Calculated properties

1. PrAsSe(111) slab (space group P4/nmm, #129), top layer Pr, then Se: r2SCAN γ_surf 0.52 J m⁻²
2. NiNb2O6 (nickel niobium oxide) (space group P321, #150): r²SCAN+U m* of holes parallel to the (001) plane 5.5 m_e, c-axis hole effective mass 4.1 m_e
3. SrAgNiF6 (strontium silver nickel fluoride) (space group P21/c, #14): r²SCAN+U modulus of rigidity (G) 21.3 GPa, Young's modulus 57.8 GPa, Poisson ratio 0.36, density ρ 4.93 g/cm^3, bulk modulus 67.4 GPa, universal elastic anisotropy index 1.3
4. Rb3WF8 (rubidium tungsten fluoride) (space group Cmc21, #36): HSE06 calculated minimum direct band gap 2.07 eV
5. wurtzite GaN (space group P63mc), In on Ga's site next to S on N's site: HSE06 binding energy Eb (Fermi energy at the valence band edge, isolated defects minus complex) -0.21 eV, binding energy Eb (Fermi energy at mid-gap, isolated defects minus complex) -0.21 eV, binding energy Eb (Fermi energy at the conduction band edge, isolated defects minus complex) -0.21 eV, binding energy Eb (neutral pair from neutral constituents, isolated defects minus complex) -0.21 eV
6. Cs2ZnPo2 (space group Ibam, #72): r²SCAN+rVV10 convex hull distance ΔE_hull 0.0 meV per atom, cohesive energy per atom 2.53 eV/atom, density ρ 5.57 g/cm^3, DFT+SOC formation energy -0.833 eV/atom
7. ordered Sn0.5Ge0.5 (space group Imm2, #44): r2SCAN d_max from Ge to its first coordination shell 2.675 Å
8. Gd3CCl3 (space group I4132, #214): r2SCAN ε2^inter(3 eV) 4.0, ε2^inter(5 eV) 3.2